Simulation summary

Calculations on the Sm/InP(001) metal-semiconductor junction with DFT-r2SCAN yield an interface energy of -3.92 J/m2.
With DFT-r2SCAN, we obtain for Au₄C₆Ta₃Ti₆ in R-3m a ρ of 11.16 g/cm3, an energy relative to competing phases of 7 meV/atom, a cohesive energy E_c of 6.64 eV/atom and a N(E_F) of 0.43 per eV per atom.
With r²SCAN+U, we obtain for copper(II) gallate in Pmma (remark: the magnetic order is undecided) a largest atomic magnetic moment of 0.76 μB, a net magnetization of 0.16 T and an E(lowest non-FM order) − E(FM) of 0.1 meV per magnetic atom.
With DD-RSH-CAM, we obtain for a nitrogen vacancy (VN) in N₆Sc₅Y in C2/m (Wyckoff site 4i, x = 0.26, y = 0, z = 0.74) a (3+/2+) level relative to the valence band maximum of 0.10 eV and a (3+/2+) level's depth below the conduction band minimum of 0.87 eV.
Calculations on a silver vacancy (VAg) in AgInS₄Zn₂ in I-42m (at the chemical potential limit most favorable to the defect) with r²SCAN with HSE06 band edges yield a formation energy with the Fermi level at midgap of 0.43 eV.
With r²SCAN+rVV10, we obtain for magnesium metagermanate in P2₁/m a mean atoms-in-molecules (AIM) basin volume for Mg of 5.0 Å^3, a mean atoms-in-molecules (AIM) basin volume for Ge of 7.7 Å^3 and a mean atoms-in-molecules (AIM) basin volume for O of 15.5 Å^3.
With DFT-r2SCAN, we obtain for AsGe₂Ni₆ in P-62m (remark: metallic, and in good metals electrons carry most of the heat) a ratio of bulk modulus to shear modulus of 3.96, a longitudinal elastic wave velocity (v_l) of 5.21 km s⁻¹, a transverse speed of sound of 2.27 km s⁻¹, a Debye velocity of 2.56 km s⁻¹, a θ_D of 333 K and a minimum phonon thermal conductivity of 1.0 W/m·K.
With DFT-r2SCAN, we obtain for B₆NbTa₂Ti₂ in Cmmm a Ti 3d partial density of states at the Fermi level per eV per Ti atom of 0.40, a Ta 5d partial density of states at the Fermi level per eV per Ta atom of 0.32, a Nb 4d partial density of states at the Fermi level per eV per Nb atom of 0.28 and a B 2p partial density of states at the Fermi level per eV per B atom of 0.041.
Calculations on AgAuGa₂O₄ in P-6m2 (evaluated at temperature T = 600 K) with DFT-r2SCAN yield a κ_lat of 8.4 W/m·K, an isotopically pure lattice thermal conductivity of 8.4 W/m·K, a lattice thermal conductivity at a grain size of 100 nm of 6.4 W/m·K, a lattice contribution to the thermal diffusivity of 2.6 mm²/s, an isochoric volumetric heat capacity of 3.24 MJ/(m³ K) and a heat-capacity-weighted anharmonic phonon linewidth as a percentage of frequency of 3.5.
Calculations on Cu₅Ge in C2/m (-2.4% biaxial strain parallel to (100)) with DFT-r2SCAN yield a DOS within ~0.2 eV of E_F of 0.277 states/eV per atom, an elastic strain energy of 11.50 meV/atom and a mean in-plane stress (negative in compression) of -6.202 GPa.
With DFT-r2SCAN, we obtain for Ni9GaGe2 in P4/mmm a B_0 of 211 GPa.
With DFT-r2SCAN, we obtain for 4H-SiC in P63mc an electron effective mass m* of 0.35 m_e. As measured, it has an electron mass of 0.36 m_e (4H, conductivity).